When tetragonal HfZr2CN2 (No. 107) is calculated with DFT-r2SCAN, the calculated electronic band gap is 0.0 eV.

When wolframite-type magnesium tungstate (No. 13) is calculated with DFT-r2SCAN, the calculated electronic band gap is 3.8 eV. In experiments on it, the band gap is 4.06 eV (wolframite, direct, optical absorption).

When trigonal NaAu3Se2 (No. 164) is calculated with HSE06 with spin-orbit coupling, the calculated electronic band gap is 1.1 eV.

When hexagonal TaVC2 (No. 187) is calculated with r²SCAN+SOC, the calculated electronic band gap is 0.0 eV.